Q: What does r2SCAN+rVV10 give for U2O2Te (I4/mmm)?
A: The cell volume is 201.0 Å³ and the number of formula units Z is 2.

Q: What does DFT-PBEsol give for Cs2AgInBr3Cl3 (Fmm2)?
A: The cell volume is 1210 Å³ and the number of formula units Z is 4.

Q: What does r2SCAN+rVV10 give for Sc2Te2Se (C2/m)?
A: The cell volume (40 atoms) is 1110 Å³.

Q: What does r2SCAN+D4 give for Ag2HgS2 (C2/m)?
A: The cell volume (10 atoms) is 230.6 Å³.

Q: What does rVV10 give for C6H6In2F2O4 (P-1)?
A: The cell volume (Z = 1) is 218.4 Å³.

Task: estimate the vdW-DF2 result for Ba4Ru3O10 (Cmce).
Answer: cell volume (Z = 4) 1089 Å³

Task: estimate the DFT (r2SCAN) result for SrCa3Rh6Mg2 (R3m).
Answer: cell volume (hexagonal axes, 36 atoms) 680.3 Å³ and volume per atom 18.90 Å³

Task: estimate the PBE+D3(BJ) result for MgSiAs2 (Pna21).
Answer: cell volume (Z = 4) 376.6 Å³

Q: What does DFT-PBEsol give for Y2O3 (C2/m)?
A: The cell volume (10 atoms) is 132.5 Å³.

Task: estimate the PET-OMat-S (machine-learned potential) result for PtNi2 (I4/mmm).
Answer: cell volume 75.18 Å³ and number of atoms in the cell 6

Q: What does DFT (r2SCAN) give for CsPb (P42/nmc)?
A: The cell volume (16 atoms) is 821.4 Å³.

Task: estimate the r2SCAN+U result for Mg3Mn5O4(BO3)4 (P1).
Answer: cell volume (Z = 1) 277.2 Å³